Calculated properties

At the r²SCAN level, CaYTi4Si2 [Amm2, #38] shows a unit cell volume (Z = 2) of 323.5 Å³.